Calculated properties

NaAgTe (P63/mmc) was studied in DFT-PBEsol, where its cell volume per atom equals 25.5 Å³/atom.
Sc₃FeRh₂ (P4/mmm) was studied in HSE03 (remark: doubtful), where its cell volume per atom equals 16.9 Å³/atom.
PdNiF6 (R-3) was studied in DFT-PBEsol, where its cell volume per atom equals 11.7 Å³/atom.
V₂CN (P6̄m2) was studied in PET-OMat-S (machine-learned potential), where its cell volume per atom equals 10.4 Å³/atom.
In₂Ga₂P₃As (Pm) ((001) in-plane biaxial strain of +1.5%) was studied in GFN1-xTB (tight binding), where its cell volume per atom equals 24.7 Å³/atom.
Li₂SnGeS₄ (I4̄2m) was studied in r2SCAN+rVV10, where its cell volume per atom equals 20.1 Å³/atom.
CdMn₃Se₂Te₂ (R3m) (at p = 2 GPa) was studied in DFT-PBEsol (remark: not the ground state), where its cell volume per atom equals 26.9 Å³/atom.
Within DFT-PBEsol, HgInPSe (R3m) is found to have a cell volume per atom of 26.9 Å³/atom.
In₂Ga₂PSb₃ (P3m1) ([0001] axis strained uniaxially by -0.8%) was studied in DFT-HSE06, where its cell volume per atom equals 29.6 Å³/atom.
Cs₂KGeBr₅ (Cmc2₁) was studied in r2SCAN+rVV10, where its cell volume per atom equals 36.7 Å³/atom.
C₁₃H₁₃IO₄S (P1̄) was studied in r2SCAN+rVV10, where its cell volume per atom equals 10.6 Å³/atom.
Within PET-OMat-S (machine-learned potential), MnFe2SiGe (P2/m) is found to have a cell volume per atom of 12.8 Å³/atom.